First-principles data

formula & symmetry & functional & remark & magnetic moment per formula unit [μB] \\
\hline
Ag₄Ca₉Si₅ & P4/mmm, no. 123 & r²SCAN & - & 0.00 \\
Cr₂NbO₈Sb & Imm2, no. 44 & r²SCAN & - & 0.00 \\
C₂N₄SrZn & I4̄2d, no. 122 & PBEsol & - & 0.00 \\
AsMn₅ & Cmmm, no. 65 & rev-vdW-DF2 & doubtful & 2.81 \\
Co₃Rh₃Ru₂ & P3m1, no. 156 & WC & another spin order may be lower & 5.87 \\
Li₆Sb₃Y & R3̄m, no. 166 & r²SCAN & - & 0.00 \\
AlFe₂Ir₂SnTi₂ & P4̄m2, no. 115 & PBEsol & another spin order may be lower & 1.00 \\
HPd₄Sr₂ & F4̄3m, no. 216 & r²SCAN & - & 0.00 \\
Hf₂Se₄Te₂V & C2/m, no. 12 & HSE06+D3(BJ) & another spin order may be lower & 1.63 \\
Ga3Bi5 & Pmn21 & r²SCAN+rVV10 & - & 0.00 \\
Co₄MoPt & F4̄3m, no. 216 & TM & doubtful & 5.30 \\
BaCu₄O₁₇P₄Ti & P4/nmm, no. 129 & r²SCAN+U & - & 0.00 \\